Calculated properties

| crystal | space group | case | functional | remark | result |
|---|---|---|---|---|---|
| α-BeCl2 | Ibam | T/K = 300 | r2SCAN+rVV10 | - | intragranular κ_lat along the a axis (grain size 100 nm) 0.83 W/mK; lattice thermal conductivity κL of an individual 100 nm crystallite along the b axis 0.69 W/mK; intragranular κ_lat along the c axis (grain size 100 nm) 10 W/mK |
| orthorhombic NiCu14Au | Amm2 | - | DFT (r2SCAN) | - | product of resistivity and electron mean free path along the least favourable axis 11.0 ×10⁻¹⁶ Ω m² |
| monoclinic LiBa2GaS4 | P21/m | p-type transport | HSE06 with spin–orbit coupling | - | S at carrier concentration 1e+18 cm⁻³ and T = 300 K 534 μV/K; S at carrier concentration 1e+19 cm⁻³ and T = 300 K 338 μV/K; S at carrier concentration 1e+20 cm⁻³ and T = 300 K 158 μV/K; S at carrier concentration 1e+21 cm⁻³ and T = 300 K 35 μV/K |
| monoclinic AgS4 | C2/m | - | r2SCAN+rVV10 | - | stiffness matrix element C44 8.6 GPa; stiffness matrix element C55 40.1 GPa; stiffness matrix element C66 6.9 GPa; stiffness matrix element C15 -22.3 GPa; stiffness matrix element C25 -17.9 GPa; stiffness matrix element C35 -41.8 GPa |
| orthorhombic LaIr2B2 | Fddd | - | DFT (r2SCAN) | - | interband contribution to ε2 at 0.5 eV 42; interband contribution to ε2 at 0.75 eV 21; interband contribution to ε2 at 1 eV 15; interband contribution to ε2 at 1.25 eV 10; interband contribution to ε2 at 1.5 eV 9.0; interband contribution to ε2 at 2 eV 9.2 |
| orthorhombic BaRhIn2 | Cmcm | - | DFT (r2SCAN) | - | plasma frequency along the a axis 4.3 eV; ħω_p,b 3.0 eV; ħω_p,c 4.1 eV |
| cubic HoTl(100) grown on tetragonal Pb2ZrTiO6(110) [perovskite (100)] | - | - | r2SCAN+rVV10 | this method failed a lab check: work of separation | work of separation per unit area 3.33 J/m² |
| orthorhombic LaIrPtGa5 | Imm2 | - | DFT (r2SCAN) | - | interband contribution to ε2 at 3 eV 14; interband contribution to ε2 at 5 eV 8.6 |
| HfCo2Au | P4/mmm | - | DFT (r2SCAN) | - | mean Bader effective charge QB of Hf 1.67 e; mean Bader effective charge QB of Co -0.26 e; mean Bader effective charge QB of Au -1.14 e |
| rhombohedral MgZn6Te7 | R3m | - | MS0 | - | computed Eg (direct) 1.556 eV |
| SrBi2 | C2/m | - | r2SCAN+rVV10, for the best-conducting or the mean polarisation | - | first plasmon energy Ep (best-conducting or mean polarisation) 11.33 eV |
| monoclinic AgIr(SO4)2 | C2/m | - | DFT (r2SCAN) | - | band gap pressure coefficient 22.6 meV/GPa; computed slope of Eg versus the natural logarithm of volume -1.02 eV; computed hydrostatic deformation potential of the lowest direct gap (dE/d ln V) -1.14 eV; bulk modulus (K) 45.2 GPa |